DFT results

We ran r2SCAN meta-GGA on Sc3FeRh4 [P4/mmm] (remark: metallic, and in good metals electrons carry most of the heat) and found that its B/G is 2.33, its longitudinal elastic wave velocity (v_l) is 5.61 km s⁻¹, its shear wave velocity is 2.93 km s⁻¹, its average sound velocity is 3.28 km s⁻¹, its Debye temperature is 389 K and its κ_ph,min is 1.0 W m-1 K-1.
We ran r2SCAN meta-GGA on Pd2Eu5 [#15] and found that its electronic density of states at the Fermi level N(E_F) is 0.81 per eV per atom.